DFT results

| crystal | symmetry | functional | result |
|---|---|---|---|
| Ti<sub>6</sub>Ni<sub>7</sub> | #166 | PET-OMat-S (machine-learned potential) | shear modulus (Hill average) 74.57 GPa; Young's modulus (Hill average) 193.0 GPa; elastic constant C11 283.4 GPa; elastic constant C12 113.8 GPa; elastic constant C13 86.00 GPa; elastic constant C33 271.9 GPa |
| V6AlZn | Amm2 | PET-OMat-S (machine-learned potential) | shear modulus (Hill average) 57.48 GPa; Young's modulus (Hill average) 153.4 GPa; Poisson's ratio (Hill average) 0.334; longitudinal speed of sound in a polycrystal 6.207 km/s; transverse speed of sound in a polycrystal 3.096 km/s; elastic Debye temperature 431.4 K |
| Ti4PbSn | P-6m2 | SevenNet-0 (machine-learned potential) | shear modulus (Hill average) 22.36 GPa; Young's modulus (Hill average) 62.64 GPa; elastic constant C11 153.2 GPa; elastic constant C12 110.0 GPa; elastic constant C13 60.00 GPa; elastic constant C33 180.9 GPa |
| TaVIr2 | I4mm | SevenNet-l3i5 (machine-learned potential) | shear modulus (Hill average) 68.85 GPa; Young's modulus (Hill average) 190.3 GPa; highest zone-centre vibration of the computed cell 215.1 cm⁻¹; energy relative to the P4/mmm order with 0% unlike pairs -25.66 meV/atom; Poisson's ratio (Hill average) 0.382; longitudinal speed of sound in a polycrystal 4.607 km/s |